DFT results

1. Zn4Se3Te (space group Pmm2): DFT (LDA) cell volume V (8 atoms) 177.0 Å³